DFT results

Ge2 Mg6 Si1 [Immm] / r2SCAN meta-GGA / mean on site force constant (Mg): 74 N/m / mean on site force constant (Ge): 111 N/m / mean on site force constant (Si): 114 N/m
P4/mmm MnPt(110) on P-62m CaAgP(10-10) / r2SCAN+rVV10 / shortest distance across: 2.46 Å / interface dipole: 1.17 eV
intermetallic Sc5CoGa4 [P4/mmm] / r2SCAN meta-GGA (remark: metallic, and in good metals electrons carry most of the heat) / bulk over shear modulus: 2.37 / longitudinal sound speed: 5.13 km/s / transverse sound speed: 2.67 km/s / mean sound speed: 2.99 km/s / Debye temperature: 339 K / minimum lattice thermal conductivity: 0.85 W/(m K)
Ag5 P1 Te6 [C2/m] / r2SCAN+rVV10 / plasma frequency: 4.04 eV / rms Fermi velocity: 5.70 ×10⁵ m/s / resistivity times mean free path: 18.2 ×10⁻¹⁶ Ω m² / lowest plasma frequency: 3.85 eV / highest plasma frequency: 4.25 eV / resistivity times mean free path along best axis: 17.0 ×10⁻¹⁶ Ω m²
copper magnesium indium sulfide (CuMg2InS4) [I-42m] / r2SCAN+SOC / undoped conductivity over relaxation time (900 K): 0.0014 ×10¹⁸ per Ω m s
AuAlTe2 [Pccm] / HSE06+SOC / undoped Seebeck coefficient (900 K): -151 μV/K
barium zinc oxide (BaZn2O3) [Immm], electron transport / HSE06+SOC / Seebeck coefficient at 900 K (doping 1e+18 per cm³): -493 μV/K / Seebeck coefficient at 900 K (doping 1e+19 per cm³): -298 μV/K / Seebeck coefficient at 900 K (doping 1e+20 per cm³): -126 μV/K
Sc8Se [P-62m] / r2SCAN meta-GGA / interband ε2 (3 eV): 9.1 / interband ε2 (5 eV): 5.4
intermetallic VNi5Rh2 [Pbam] / r2SCAN+SOC / spin magnetisation: 0.40 T
Br1 I2 Mg3 P1 [Pm] / r2SCAN meta-GGA / lowest optical phonon at the zone centre (negative if imaginary): 32.23 cm⁻¹ / mean electronic relative permittivity: 3.825 / long-wavelength refractive index (mean over directions): 1.956
As1 H1 Sr1 [P21/m] / r2SCAN shifted to the HSE06 gap / calculated onset above band gap: 1.02 eV / onset of direct absorption at 10 per μm: 2.46 eV / direct absorption at 589 nm: 0.27 per μm / efficiency of an ideal solar cell 0.5 μm thick by direct absorption: 11.1 %
rubidium lithium hafnium selenide (RbLiHfSe3) [P21/m] / r2SCAN+rVV10 shifted to the HSE06 gap / calculated onset above band gap: 0.33 eV / onset of direct absorption at 10 per μm: 3.18 eV / direct absorption at 589 nm: 0.42 per μm / efficiency of an ideal solar cell 0.5 μm thick by direct absorption: 16.7 %
PtSnSb [P21/c] / r2SCAN meta-GGA / plasma frequency: 4.56 eV / rms Fermi velocity: 7.95 ×10⁵ m/s / resistivity times mean free path: 20.2 ×10⁻¹⁶ Ω m² / lowest plasma frequency: 3.17 eV / highest plasma frequency: 5.26 eV / resistivity times mean free path along best axis: 15.7 ×10⁻¹⁶ Ω m²
SrMg3(CO3)4 [R32] / r2SCAN meta-GGA / shear modulus: 42.6 GPa / Young's modulus: 113 GPa / Poisson ratio: 0.32 / density: 3.18 g/cm³ / hydrostatic bulk modulus: 99.2 GPa / universal anisotropy index: 1.5
rubidium osmium bromide (RbOsBr6) [R-3m] / r2SCAN+rVV10 / Neel temperature: 113 K / mean field temperature: 156 K / Curie Weiss temperature: -156 K / magnon bandwidth: 27 meV / fastest magnon speed: 17 km/s / slowest magnon speed: 12 km/s
C2H3CuN4S [P21/c] / r2SCAN+rVV10 / quadrupole coupling size (S): 37.0 MHz / highest NQR line (S): 18.7 MHz
titanium ruthenium arsenide (Ti5Ru6As) [Immm] / r2SCAN meta-GGA / field gradient Vzz (As): 1.60 ×10²¹ V/m² / field gradient's asymmetry (As): 0.47 / quadrupole coupling size (As): 12.1 MHz / highest NQR line (As): 6.25 MHz
Ag2PbZnS4 [I-4] / r2SCAN+rVV10 / density: 5.49 g/cm³ / energy above competing phases: 111 meV/atom / cohesive energy: 3.28 eV/atom
V2C on InAlAs2(001) / r2SCAN with HSE06 band edges (remark: this method failed its lab check) / electron barrier: 0.45 eV / hole barrier: 0.91 eV
Rb2AgCoCl6 [Fm-3m], O substituting for Cl, 1 in 24 / r2SCAN+rVV10 (remark: doubtful: the run may have ended in a false, metastable or unconverged electronic or spin state) / net spin moment of the cell: 9 μB / largest spin moment on one atom: 2.273 μB
tetragonal stannous oxide, O-vacancy-assisted migration of O-site Cl, 3+ charge state / HSE06 hybrid DFT (remark: The lowest form's or the saddle's largest moves, in the smaller cell and then in HSE06, add up to over 0.8 Å, so HSE06's value is less sure) / migration barrier (within the (0 0 1) plane): 0.89 eV
Al1 Ge1 Se1 [R-3m], p-type carriers / HSE06+SOC / Seebeck coefficient at 900 K (doping 1e+18 per cm³): 548 μV/K / Seebeck coefficient at 900 K (doping 1e+19 per cm³): 354 μV/K / Seebeck coefficient at 900 K (doping 1e+20 per cm³): 180 μV/K
intermetallic YAgIn [P-6m2] / r2SCAN meta-GGA / nearest neighbours (Ag–In): 2.77 Å / nearest neighbours (Y–Ag): 3.29 Å
rock-salt strontium telluride, for T = 300 K / r2SCAN+rVV10 / frequency below which heat is carried (50%): 62 cm-1 / frequency below which heat is carried (90%): 96 cm-1